First-principles data

ZrNi5P (P4/mmm) by DFT (r2SCAN) -> unscreened plasma energy of the conduction electrons 2.61 eV, smallest principal value of unscreened ħω_p 2.48 eV, lowest plasmon excitation energy 16.95 eV, fraction of incident sunlight absorbed by an opaque specimen 42 %, T_vis of a 10 nm film 15 %, hyperbolic bandwidth 0.00 eV
Cu2HgSnTeS3 (Cm), Cu vacancy by a hydrogen-like model (on r²SCAN's band mass) (remark: a hydrogen-like estimate) -> HSE06 defect acceptor level above the VBM 0.14 eV, HSE06 ionization energy of the deepest defect level, measured from the nearer band edge 0.14 eV
cadmium gallium tin arsenide (CdGa₂SnAs₄) (I4̄2m) by DFT (r2SCAN) -> average volume per atom 25.4 Å^3/atom
C₁₇H₁₉Co (P2₁) by r²SCAN+rVV10 -> calculated band gap 2.44 eV
intermetallic MgHfCoRh (P4mm) by DFT (r2SCAN) -> Fermi-level DOS projected onto Hf 5d orbitals (per eV per Hf atom) 0.34, Fermi-level DOS projected onto Co 3d orbitals (per eV per Co atom) 0.18, Fermi-level DOS projected onto Rh 4d orbitals (per eV per Rh atom) 0.32
a-GaGeTeSe (atomic ratio Ga:Ge:Te:Se = 17:14:12:57) by r²SCAN+rVV10 (remark: a learned potential made the glass; its conductivities tend to be high) -> Cahill-Pohl lower limit to the thermal conductivity at 300 K 0.29 W/(m K), Cahill–Pohl κ_min in the high-temperature limit 0.30 W/(m K), longitudinal acoustic velocity 2.41 km s⁻¹, S-wave velocity 1.34 km s⁻¹
CuS₃O₉ (Cc) by DFT (r2SCAN) -> E_form -1.14 eV atom⁻¹
Fr₂TlZrOF₅ (I4mm) by DFT (r2SCAN) -> calculated min. direct gap 4.80 eV, calculated band gap with SOC 4.28 eV, calculated SOC-corrected minimum direct gap 4.44 eV
lanthanum manganese indium selenide (LaMnInSe₃) (Pnma) by r²SCAN+rVV10 -> effective mass of electrons along the crystallographic a axis 1.6 m_0, me*[010] 2.4 m_0, electron mass parallel to the c-axis 4.2 m_0
ordered BaSe₁.₅S₀.₅ (P1) by r²SCAN+rVV10 -> effective mass of holes at 6° to the ac-plane normal 0.70 m_0, hole eff. mass (18° from a) 2.0 m_0, hole effective mass along [001] 8.3 m_0
film of tetragonal ZrO₂(001) on trigonal Te(101̄0), lattice match 2 by r²SCAN+rVV10 -> interface separation energy 0.264 J/m^2, minimum atom–atom distance between film and substrate 2.83 Å, interface dipole Δ 0.146 eV
augelite (Al₂(PO₄)(OH)₃) by hybrid DFT (HSE06) -> high-frequency dielectric constant ε∞ 2.43, index of refraction 1.56, linear birefringence 0.023, normal-incidence reflectivity from ε∞ 0.048, electronic polarizability αe 9.54 Å³ per formula unit; vs observed: refractive index = 1.576 (augelite, at 589 nm, biaxial), size of the birefringence = 0.014 (augelite, single crystal, at 589 nm)
SrCa₂SbN (P4/mmm) by r²SCAN with spin–orbit coupling (remark: The undoped crystal's own electrons and holes change the coefficient by 10 μV/K or more up to 10¹⁸ per cm³ at 600 K and up to 10¹⁹ at 900 K, and the second set's often at heavier doping and lower temperature too. Those values hang on the gap, and on giving electrons and holes the same relaxation time. r2SCAN usually makes a gap too narrow. HSE06 gives these bands a gap of 0.87 eV) -> S (undoped, τ ∝ 1/DOS, 300 K) 351 μV/K, S (undoped, τ ∝ 1/DOS, 600 K) 109 μV/K, S (undoped, τ ∝ 1/DOS, 900 K) 24 μV/K
intermetallic Sc₁₂MgFe₆ (Im3̄) by DFT (r2SCAN) -> average partial charge on scandium by Bader partitioning 1.11 e, average partial charge on magnesium by Bader partitioning -1.80 e, average partial charge on iron by Bader partitioning -1.92 e
lead silicide (PbSi₃) (P4̄m2) by DFT (r2SCAN) -> average volume per atom 24.3 Å^3/atom
Cu₂C₃S₃ (P1̄) by DFT (r2SCAN) -> E_form 0.03 eV atom⁻¹
intermetallic BaMg₂Pt (Cmcm) by DFT (PBEsol) -> a-axis lattice constant 4.404 Å, length of lattice vector b 11.49 Å, unit cell dimension c 8.133 Å, mass density 6.147 g/cm^3, mean nearest-neighbour distance 2.862 Å, mean separation ⟨d⟩ between platinum and its 6 closest neighbors 2.764 Å
intermetallic TiCo₈ (I4/mmm) by DFT (r2SCAN) -> bulk modulus 195 GPa
intermetallic SrNi₂Zn₂ (Fddd) by DFT (r2SCAN) -> ε′(633 nm) -5.5, imaginary permittivity ε″ at 633 nm 15
(112̄0)-oriented CrMo₃C₂N₂ surface (P3m1), 7.0 Å thick by r²SCAN+rVV10 (remark: doubtful) -> electron work function 4.19 eV
Ba3Al2Bi4 (C2/c) by r²SCAN+rVV10 -> shear modulus G 11.4 GPa, modulus of elasticity 30.4 GPa, Poisson's ratio ν 0.33, mass density 6.36 g/cm^3, bulk modulus of elasticity 29.8 GPa, universal anisotropy 3.6
ZrO₀.₁₅₂Se₁.₈₄₈ (P3̄m1), substitutionally disordered alloy by hybrid DFT (HSE06) -> Ec(M) − E_VBM 1.33 eV
intermetallic LaCdTl (P6₃/mmc) by DFT (r2SCAN) -> lanthanum 5d occupation number per atom 2.2, occupied La 5d band centre relative to EF -1.84 eV, lanthanum 4f occupation number per atom 0.1, occupied La 4f band centre relative to EF -1.21 eV, cadmium 4d occupation number per atom 9.9, occupied Cd 4d band centre relative to EF -9.14 eV
2D heterostructure Sb₂Te₃/W₀.₅Mo₀.₅Se₂ by r²SCAN+rVV10 with HSE06 band edges (remark: this method failed a lab check: barrier for holes) -> VBM of W0.5Mo0.5Se2 relative to Sb2Te3 -0.284 eV